First-principles data

At the r²SCAN level, cesium cobalt iron fluoride (Cs2Co3FeF12) (space group R-3m, #166) shows a mean local plus induced spin moment per Co atom of 3.29 μB and a mean local plus induced spin moment per Fe atom of 4.88 μB.

According to r²SCAN, NdCrS3 (space group Pnma) has a mean local plus induced spin moment per Cr atom of 3 μB.

According to r2SCAN+U+rVV10, Rb2VI4Br2 (space group C2/m) has a mean local plus induced spin moment per V atom of 1 μB.

According to r²SCAN, MgFe2Al9 intermetallic (space group P6/mmm, #191) has a mean local plus induced spin moment per Fe atom of 0.78 μB.

According to r2SCAN+U, lanthanum manganese titanium oxide (La2MnTiO6) (space group P2_1/c, #14) has a mean local plus induced spin moment per Mn atom of 5 μB.

According to r2SCAN+rVV10, Cs2NbCl4F2 (space group I4/mmm, #139) has a mean local plus induced spin moment per Nb atom of 1 μB.

At the r2SCAN+U level, chromium titanium tantalum oxide (CrTiTaO6) (space group P4_2nm, #102) shows a mean local plus induced spin moment per Cr atom of 3 μB.

At the r²SCAN level, VFeAl intermetallic (space group I4mm, #107) shows a mean local plus induced spin moment per V atom of 0.92 μB and a mean local plus induced spin moment per Fe atom of 1.6 μB.